DFT results

GGA-PBEsol gives TaWNbRu [F-43m] a volume of the conventional unit cell (16 atoms) of 253.4 Å³ and a volume per atom of 15.84 Å³.